First-principles data

monoclinic CuCd3Br8 [No. 12] / r2SCAN+rVV10 shifted to the HSE06 gap / calculated onset above band gap 0.05 eV / onset of direct absorption at 10 per μm 4.27 eV / direct absorption at 589 nm 0.00 per μm / efficiency of an ideal solar cell 0.5 μm thick by direct absorption 18.7 %